With DFT (r2SCAN), we obtain for tetragonal CaNiRuAs2 [I-4m2] a formation energy of -0.7 eV per atom.

Calculations on a (100)-oriented surface of tetragonal Mg2AgGaSe4 [I-42m] (6.0 Å thin film) with DFT (r2SCAN) yield a surface electron affinity of 4.2 eV.